Calculated properties

## wolframite-type InNbO4, Mg-on-In substitution (Mg_In)
r2SCAN with HSE06 band edges results
unpaired-electron count n_unp at a net charge of +1: 0.00
unpaired-electron count n_unp at a net charge of 0: 1
unpaired-electron count n_unp at a net charge of -1: 0.00